compound & space group & system & method & remark & result \\
\hline
alpha-aluminum hydride & - & free carriers (electrons) & HSE06 + spin-orbit coupling & - & absolute Seebeck coefficient S(T = 900 K) at doping level N = 1e+18 cm⁻³ -497 μV/K; absolute Seebeck coefficient S(T = 900 K) at doping level N = 1e+19 cm⁻³ -302 μV/K; absolute Seebeck coefficient S(T = 900 K) at doping level N = 1e+20 cm⁻³ -128 μV/K \\
SrY2F8 & C2/m & electrons & HSE06 + spin-orbit coupling & - & absolute Seebeck coefficient S(T = 900 K) at doping level N = 1e+18 cm⁻³ -628 μV/K; absolute Seebeck coefficient S(T = 900 K) at doping level N = 1e+19 cm⁻³ -430 μV/K; absolute Seebeck coefficient S(T = 900 K) at doping level N = 1e+20 cm⁻³ -239 μV/K; absolute Seebeck coefficient S(T = 900 K) at doping level N = 1e+21 cm⁻³ -90 μV/K \\
Sr-hardystonite (strontium zinc silicate) & - & - & r2SCAN meta-GGA & - & crystal density 4.10 g/cm^3; energy relative to the most stable decomposition products -22 meV per atom; crystal binding energy relative to isolated atoms 5.88 eV per atom \\
Cu3PS4 & Pmn21 & - & r²SCAN + spin-orbit coupling & The undoped crystal's own electrons and holes change the coefficient by 10 μV/K or more up to 10¹⁸ per cm³ at 900 K, and the second set's often at heavier doping and lower temperature too. Those values hang on the gap, and on giving electrons and holes the same relaxation time. r2SCAN usually makes a gap too narrow. HSE06 gives these bands a gap of 2.24 eV & undoped Seebeck coefficient at 900 K -183 μV/K \\
K2[B(OH)3](C2O4) & Pnma & - & r²SCAN+rVV10 & - & heat of formation -1.68 eV per atom \\
cubic TaC(100)/cubic LaAlO3(110) interface & - & - & r²SCAN+rVV10 & this method failed a lab check: work of separation & work of separation per unit area 1.42 J/m² \\
half-Heusler lanthanum platinum bismuthide & - & - & DFT (PBEsol) & without LO-TO splitting & highest phonon wavenumber at q = 0 (without LO–TO splitting) 135 cm⁻¹ \\
KCu2VSe4 & Ama2 & - & r2SCAN meta-GGA & - & electron band mass 4.00 m0 \\
Gd2Ge2O7 (gadolinium pyrogermanate) & No. 92 & - & r²SCAN and HSE06 & - & maximum thickness-shear electromechanical coupling coefficient k² 0.0 %; maximum effective transverse piezoelectric coefficient e31,f 0.07 C/m2; max. energy harvesting FoM 0.05 GPa \\
TaW & No. 129 & - & r2SCAN meta-GGA & - & shear modulus G 103 GPa; tensile modulus 271 GPa; Poisson's ratio 0.32; crystal density 18 g/cm^3; bulk modulus (K) 254 GPa; universal anisotropy index A^U 0.03 \\
Al3P2Sb & Cm & on the lattice of Ga3P2Sb & HSE06 hybrid DFT & - & computed energy band gap 1.19 eV \\
Zr3Ir2PdZnIn2 & No. 38 & - & r2SCAN meta-GGA & - & heat of formation -0.76 eV per atom \\